DFT results

Y5Bi4Te (space group I4/m) was studied in r²SCAN+rVV10, where its Y 4d partial density of states at the Fermi level per eV per Y atom equals 0.37, its Bi 6s partial density of states at the Fermi level per eV per Bi atom equals 0.002, its Bi 6p partial density of states at the Fermi level per eV per Bi atom equals 0.068, its Te 5s partial density of states at the Fermi level per eV per Te atom equals 0.002 and its Te 5p partial density of states at the Fermi level per eV per Te atom equals 0.039.
Zr5FeRu4 (space group P4/mmm) was studied in r2SCAN, where its Zr 4d partial density of states at the Fermi level per eV per Zr atom equals 0.25, its Fe 3d partial density of states at the Fermi level per eV per Fe atom equals 0.33 and its Ru 4d partial density of states at the Fermi level per eV per Ru atom equals 0.18.
FeNbSe₂ (space group P2₁/c) was studied in r²SCAN+rVV10, where its Fe 3d partial density of states at the Fermi level per eV per Fe atom equals 0.16, its Nb 4d partial density of states at the Fermi level per eV per Nb atom equals 0.47 and its Se 4p partial density of states at the Fermi level per eV per Se atom equals 0.058.
Within r2SCAN, SrCuSn₃ (space group I4mm) is found to have a Sr 4d partial density of states at the Fermi level per eV per Sr atom of 0.15, a Cu 3d partial density of states at the Fermi level per eV per Cu atom of 0.069, a Sn 5s partial density of states at the Fermi level per eV per Sn atom of 0.057 and a Sn 5p partial density of states at the Fermi level per eV per Sn atom of 0.26.
Within r²SCAN+U, Sr₃Ca₅Mn₇FeO₂₄ (space group Cm) is found to have a Sr 4d partial density of states at the Fermi level per eV per Sr atom of 0.002, a Ca 3d partial density of states at the Fermi level per eV per Ca atom of 0.002, a Mn 3d partial density of states at the Fermi level per eV per Mn atom of 0.021, a Fe 3d partial density of states at the Fermi level per eV per Fe atom of 0.20 and an O 2p partial density of states at the Fermi level per eV per O atom of 0.046.
AgInSbSe4 (space group Imma) was studied in r²SCAN+rVV10, where its Ag 4d partial density of states at the Fermi level per eV per Ag atom equals 0.11, its In 5s partial density of states at the Fermi level per eV per In atom equals 0.006, its In 5p partial density of states at the Fermi level per eV per In atom equals 0.014, its Sb 5s partial density of states at the Fermi level per eV per Sb atom equals 0.48, its Sb 5p partial density of states at the Fermi level per eV per Sb atom equals 0.034 and its Se 4p partial density of states at the Fermi level per eV per Se atom equals 0.45.
Within r2SCAN, Ni2CoPdTe6 (space group R3) is found to have a Ni 3d partial density of states at the Fermi level per eV per Ni atom of 0.61, a Co 3d partial density of states at the Fermi level per eV per Co atom of 0.72, a Pd 4d partial density of states at the Fermi level per eV per Pd atom of 0.36, a Te 5s partial density of states at the Fermi level per eV per Te atom of 0.039 and a Te 5p partial density of states at the Fermi level per eV per Te atom of 0.46.
LaZn₂Ga (space group Amm2) was studied in r2SCAN, where its La 5d partial density of states at the Fermi level per eV per La atom equals 0.66, its La 4f partial density of states at the Fermi level per eV per La atom equals 0.067, its Zn 3d partial density of states at the Fermi level per eV per Zn atom equals 0.009, its Ga 4s partial density of states at the Fermi level per eV per Ga atom equals 0.027 and its Ga 4p partial density of states at the Fermi level per eV per Ga atom equals 0.29.